NaSb3O4I2 (P1) was studied in r2SCAN, where its volume of the unit cell equals 229.1 Å³, its number of formula units Z equals 1 and its volume per atom equals 22.91 Å³.
Within PBEsol, Cu2HfS3 (No. 11) is found to have a conventional cell volume (12 atoms) of 221.4 Å³.
Within r²SCAN+rVV10, Tl2Ag2SnTe4 (Fmm2) is found to have a volume of the conventional unit cell of 1104 Å³, a number of atoms in the cell of 36 and a volume per atom of 30.67 Å³.
Within HSE06, Y2Au2Te (No. 187) is found to have a unit cell volume of 133.6 Å³, a number of atoms in the cell of 5 and a volume per atom of 26.72 Å³.
Within PBE+D3(BJ), alpha-MgCl2 (R-3m) is found to have a cell volume V (hexagonal axes) of 199.1 Å³ and a number of atoms in the cell of 9.
Within r2SCAN, LaNi2As2 (No. 69) is found to have a cell volume of 345.9 Å³ and a number of formula units Z of 4.
LaCu3Si (No. 99) was studied in MACE-MPA-0 (machine-learned potential), where its unit cell volume equals 86.88 Å³ and its number of formula units Z equals 1.
ReSSe (No. 160) was studied in PBE+D3(BJ), where its conventional cell volume (hexagonal axes, 9 atoms) equals 160.6 Å³.
Within r2SCAN, Ba2TiSiP4 (No. 15) is found to have a unit cell volume of 1680 Å³ and a number of formula units Z of 8.
V4AlGa (Cmmm) was studied in PBEsol, where its unit-cell volume equals 163.8 Å³ and its number of atoms in the cell equals 12.
Within r²SCAN+rVV10, CsNaMn2As2 (No. 129) is found to have a cell volume of 310.3 Å³ and a number of formula units Z of 2.
Within PBE+D3, LiBC (No. 194) is found to have a volume of the conventional unit cell (Z = 2) of 45.56 Å³ and a volume per atom of 7.593 Å³.
TaMoS2Te2 (No. 156) was studied in PBE+D3(BJ), where its unit cell volume equals 126.7 Å³ and its number of formula units Z equals 1.
Within r2SCAN, W5Mo (No. 123) is found to have a unit cell volume of 95.55 Å³ and a number of atoms in the cell of 6.
ordered Mg0.2Zn0.8O (No. 156) was studied in r2SCAN, where its unit-cell volume equals 236.2 Å³, its number of atoms in the cell equals 20 and its volume per atom equals 11.81 Å³.
CaCuS2 (No. 123) was studied in r2SCAN, where its conventional cell volume (Z = 1) equals 79.46 Å³ and its volume per atom equals 19.87 Å³.
Within PET-OMAD-S (machine-learned potential), Ru2Rh3Pt2 (No. 12) is found to have a unit cell volume (Z = 2) of 193.8 Å³.
AuCu3 (No. 25) was studied in OFR2, where its unit-cell volume equals 51.88 Å³ and its number of atoms in the cell equals 4.
Within r²SCAN+U, Cd6FeO8 (No. 139) is found to have a unit-cell volume (30 atoms) of 400.2 Å³ and a volume per atom of 13.34 Å³.
Cd5S2Se2Te (I-4m2) was studied in r2SCAN, where its cell volume equals 572.4 Å³ and its number of formula units Z equals 2.
BaMgAsH (No. 156) was studied in PET-OMat-S (machine-learned potential), where its unit cell volume (4 atoms) equals 91.42 Å³.
Ca2GeO4 (Imma) was studied in r²SCAN+rVV10, where its cell volume (56 atoms) equals 736.4 Å³.
Within r2SCAN, Li2Ba2ZrSeS4 (No. 12) is found to have a unit cell volume of 489.7 Å³, a number of formula units Z of 2 and a volume per atom of 24.48 Å³.
α-Ba2ZrF8 was studied in r2SCAN, where its unit cell volume (Z = 4) equals 648.1 Å³.
Ba4S3O (No. 12) was studied in PET-MAD-S 1.6 (machine-learned potential), where its unit cell volume equals 469.2 Å³, its number of atoms in the cell equals 16 and its volume per atom equals 29.32 Å³.
Within MACE-MPA-0 (machine-learned potential), Mg2Cd3Se4Te (Imm2) is found to have a conventional cell volume (20 atoms) of 605.9 Å³.
Within PBEsol, MgGeP2 (No. 115) is found to have a unit cell volume (4 atoms) of 87.30 Å³.
Within r²SCAN+rVV10, C4H11NO4 (P21) is found to have a volume of the conventional unit cell of 591.2 Å³, a number of formula units Z of 4 and a volume per atom of 7.390 Å³.
wurtzite SiGe was studied in r2SCAN, where its volume of the unit cell equals 85.12 Å³ and its number of formula units Z equals 2.
NaBeF3 (No. 19) was studied in r²SCAN+rVV10, where its volume of the unit cell equals 226.2 Å³ and its number of atoms in the cell equals 20.
Within r2SCAN, TiTaO4 (No. 119) is found to have a cell volume V of 150.7 Å³ and a number of atoms in the cell of 12.
Within r2SCAN, In3Al2N5 (R3m) is found to have a volume of the unit cell (hexagonal axes) of 404.3 Å³ and a number of formula units Z of 3.